Q: What does DFT (PBEsol) give for a freestanding sheet of ordered PtS0.75Se1.25 (remark: doubtful)?
A: The electron affinity is 4.18 eV.

Q: What does DFT (LDA) give for the (100) surface of Cd2SnSiP4 (I-4) (8.6 Å film)?
A: The surface electron affinity is 4.44 eV.

Task: estimate the hybrid DFT (HSE06) result for the (010) surface plane of NbBi3O7 (P-1, No. 2) (Bi termination above Bi and O, from the bulk band edges).
Answer: surface electron affinity 1.16 eV

Q: What does r2SCAN+U give for the (100) surface of CaMoO3 (P21/c) (ending in O over Mo and O, from the bulk band edges)?
A: The surface electron affinity is 3.05 eV.